When the mercury indium sulfide Hg3In2S6 (space group No. 146) is calculated with r²SCAN+rVV10, the magnetic moment per formula unit is 0.00 μB.
When CrCo4Rh4 intermetallic (space group No. 8) is calculated with MS-PBEl (remark: another spin order may be lower), the magnetic moment per formula unit is 10.34 μB.
We ran DFT (r2SCAN) on CoNi3Pd2 (space group P3m1) (remark: another spin order may be lower) and found that its magnetic moment per formula unit is 4.70 μB.
We ran DFT-PBEsol on Fe2CuAl2Ga intermetallic (space group No. 139) and found that its magnetic moment per formula unit is 0.15 μB.